Computed values

r2SCAN+rVV10 run on CaSn₃S₄ (Pm, monoclinic) finished: elastic stiffness constant C11 = 64.8 GPa, elastic stiffness constant C12 = 41.0 GPa, elastic stiffness constant C13 = 19.5 GPa, elastic stiffness constant C22 = 90.8 GPa, elastic stiffness constant C23 = 16.3 GPa, elastic stiffness constant C33 = 91.8 GPa
r2SCAN+U run on BaFeRhO₆ (P312, trigonal) finished: elastic stiffness constant C11 = 192 GPa, elastic stiffness constant C12 = 95.3 GPa, elastic stiffness constant C13 = 57.1 GPa, elastic stiffness constant C33 = 113 GPa, elastic stiffness constant C44 = 34.3 GPa, elastic stiffness constant C15 = -16.3 GPa
r2SCAN+rVV10 run on C₂₄H₁₆Cl₄Cu₂FeN₈ (P-1, triclinic) finished: elastic stiffness constant C11 = 27.5 GPa, elastic stiffness constant C12 = 18.1 GPa, elastic stiffness constant C13 = 12.7 GPa, elastic stiffness constant C22 = 41.1 GPa, elastic stiffness constant C23 = 13.5 GPa, elastic stiffness constant C33 = 31.8 GPa
DFT-r2SCAN run on Ba₄SrSn₅O₁₅ (P4/mmm, tetragonal) finished: elastic stiffness constant C11 = 298 GPa, elastic stiffness constant C12 = 92.0 GPa, elastic stiffness constant C13 = 90.8 GPa, elastic stiffness constant C33 = 298 GPa, elastic stiffness constant C44 = 101 GPa, elastic stiffness constant C66 = 102 GPa